Calculated properties

[hybrid DFT (HSE06)] FeBiSrBaO₆ (F-43m): calculated band gap = 1.29 eV
[HSE03] Pd₂PtGe₄(11-20) surface (R-3m), thickness t = 9.8 Å: calculated band gap = 0.00 eV